First-principles data

r²SCAN+rVV10 run on SrFeF6 in R-3 finished: formation energy = -2.98 eV per atom
r²SCAN run on PdAlF6 in P-1 finished: bulk over shear modulus = 1.22, longitudinal sound speed = 4.76 km/s, transverse sound speed = 2.98 km/s, mean sound speed = 3.28 km/s, Debye temperature = 433 K, minimum lattice thermal conductivity = 1.2 W/(m K)
r²SCAN+U run on BaSr7CoFe7O24 in R3m finished: magnetisation = 0.78 T, spin polarisation at Fermi level = 86 %
r²SCAN+rVV10 run on Ni2WSe4 in I-42m finished: highest phonon frequency = 306 cm-1, mean phonon frequency = 164 cm-1, Debye temperature of the mean phonon frequency = 314 K, widest phonon gap = 19 cm-1, zero point energy = 30.4 meV/atom, isochoric specific heat at 298 K = 0.265 J/(g K)